{"formula": "rhombohedral GaBP2", "sg": "R3m", "xc": "vdW-DF3-opt2", "unit-cell volume (hexagonal axes) [Å³]": 380.6, "number of formula units Z": 6}
{"formula": "tetragonal BaSn2OF4", "sg": "I4/mmm", "xc": "r²SCAN+rVV10", "unit-cell volume (Z = 2) [Å³]": 273.0, "volume per atom [Å³]": 17.06}
{"formula": "rhombohedral AgNi2IrO6", "sg": "R3", "xc": "r²SCAN+U", "unit-cell volume (hexagonal axes) [Å³]": 325.5, "number of atoms in the cell": 30}
{"formula": "trigonal ScInGa2N4", "sg": "P3m1", "xc": "r²SCAN", "unit-cell volume [Å³]": 105.4, "number of atoms in the cell": 8}